DFT results

Formula, Symmetry, Method, Result
Nb₂CP MAX phase, -, GGA-PBEsol, electron-phonon-coupling-weighted log-average phonon energy 30.8 meV; λL (clean limit) 45 nm; superconducting coherence length in the clean limit 1260 nm; electron–phonon coupling constant times mean square phonon energy 626 meV²
Cd2Mn3O8, C2/m, r²SCAN+U fit to orders, spin-wave bandwidth (total-energy mapping method) 28 meV; Curie-Weiss temperature from energy mapping 94 K; spin stiffness D (fit to magnetic orderings) 14 meV Å²
double perovskite Ba₂NaIO₆, -, r²SCAN, E_form -2.0 eV/atom
Fe₄HfP₂, "P4₂/mnm, no. 136", r²SCAN, E_form -0.6 eV/atom